Calculated properties

Q: What does MACE-MPA-0 (machine-learned potential) give for Ge<sub>2</sub>Si (Fm-3m, No. 225)?
A: The volume of the unit cell (Z = 4) is 234.5 Å³ and the volume per atom is 19.54 Å³.

Q: What does r2SCAN give for Fe13Cu2Si4 (R-3m)?
A: The unit cell volume (hexagonal axes, 57 atoms) is 645.8 Å³.

Task: estimate the r2SCAN+rVV10 result for LiIn4Al3As6Te2 (P-4m2).
Answer: cell volume V (16 atoms) 430.9 Å³ and volume per atom 26.93 Å³

Q: What does PBEsol give for Al<sub>6</sub>As<sub>4</sub>GaP<sub>3</sub> (R3m, No. 160)?
A: The unit cell volume (hexagonal axes, Z = 3) is 913.8 Å³ and the volume per atom is 21.76 Å³.

Task: estimate the r2SCAN+U result for BaCuO<sub>6</sub>Te<sub>2</sub> (C2/c, No. 15).
Answer: cell volume 715.2 Å³ and number of formula units Z 4

Task: estimate the MACE-MPA-0 (machine-learned potential) result for NbTeF2 (P4/mmm).
Answer: unit-cell volume 91.48 Å³ and number of atoms in the cell 4

Task: estimate the HSE06 result for BaPt2As (Fddd).
Answer: conventional cell volume 889.4 Å³, number of formula units Z 8 and volume per atom 27.79 Å³

Q: What does r2SCAN give for KNaZrF6 (P4/nmm)?
A: The volume of the conventional unit cell is 310.5 Å³ and the number of atoms in the cell is 18.

Q: What does r2SCAN give for Ca<sub>2</sub>CoO<sub>6</sub>P (Fm-3m, No. 225)?
A: The cell volume (40 atoms) is 394.8 Å³ and the volume per atom is 9.870 Å³.

Task: estimate the MACE-MPA-0 (machine-learned potential) result for Mn<sub>2</sub>N (P-31m, No. 162).
Answer: volume of the conventional unit cell 88.17 Å³ and number of atoms in the cell 9

Task: estimate the PBEsol result for PdPtSi<sub>2</sub> (Pmn2<sub>1</sub>, No. 31).
Answer: cell volume V (8 atoms) 117.6 Å³

Q: What does HSE06 give for 6H-Ba<sub>3</sub>O<sub>9</sub>SrTa<sub>2</sub>?
A: The unit cell volume (30 atoms) is 496.2 Å³ and the volume per atom is 16.54 Å³.

Q: What does r2SCAN give for Ba<sub>2</sub>CoCu<sub>2</sub>O<sub>7</sub>Y (Pmmm, No. 47)?
A: The volume of the conventional unit cell is 173.7 Å³ and the number of atoms in the cell is 13.

Q: What does PET-OMat-S (machine-learned potential) give for Mo5Al2C2N (R-3m)?
A: The unit-cell volume (hexagonal axes, Z = 3) is 378.2 Å³.

Task: estimate the r2SCAN+SOC result for MoNb<sub>4</sub>V (P-3m1, No. 164).
Answer: unit cell volume 100.8 Å³ and number of formula units Z 1

Task: estimate the r2SCAN result for Zn2AuAlS4 (I-42m).
Answer: unit cell volume (16 atoms) 322.7 Å³

Task: estimate the r2SCAN+D3(BJ) result for Br<sub>5</sub>CsMgRb<sub>2</sub> (Immm, No. 71).
Answer: cell volume 654.9 Å³ and number of atoms in the cell 18

Task: estimate the r2SCAN result for GeO<sub>2</sub> (I4<sub>1</sub>/amd, No. 141).
Answer: cell volume 125.7 Å³ and number of formula units Z 4

Q: What does PET-OMAD-S (machine-learned potential) give for Cd<sub>2</sub>SSe (P3m1, No. 156)?
A: The unit-cell volume is 105.6 Å³, the number of formula units Z is 1 and the volume per atom is 26.40 Å³.

Task: estimate the PBEsol result for N<sub>2</sub>TaW (Imm2, No. 44).
Answer: conventional cell volume 82.88 Å³ and number of atoms in the cell 8

Task: estimate the r2SCAN+rVV10 result for C<sub>14</sub>H<sub>8</sub>Cu<sub>2</sub>N<sub>6</sub>O (C2/c, No. 15).
Answer: unit-cell volume 1313 Å³ and number of atoms in the cell 124

Task: estimate the rVV10 result for Hf<sub>2</sub>Se<sub>10</sub>SnV<sub>2</sub> (P-3m1, No. 164).
Answer: unit cell volume (15 atoms) 362.6 Å³

Task: estimate the r2SCAN result for NaSr2AsF10 (Cmcm).
Answer: conventional cell volume (56 atoms) 710.1 Å³

Task: estimate the PBEsol result for MgLaPdSi2 (I-4m2).
Answer: conventional cell volume 188.0 Å³, number of atoms in the cell 10 and volume per atom 18.80 Å³